crystal & space group & functional & result \\
\hline
LaScO$_3$ & R3c & revTPSS & cell volume (hexagonal axes) 404.5 Å³; number of atoms in the cell 30 \\
Ta$_7$Pd & Pm$\bar{3}$ & OFR2 & cell volume (8 atoms) 140.5 Å³; volume per atom 17.57 Å³ \\